Computed values

Cs<sub>2</sub>SiF<sub>6</sub> (No. 225), temperature: 300
functional: self-consistent phonons (a learned potential corrected by r²SCAN, on DFT's structure as the potential relaxed it when warm)
SCPH stabilisation temperature with a machine-learned force field corrected to the r2SCAN level: 0.0 K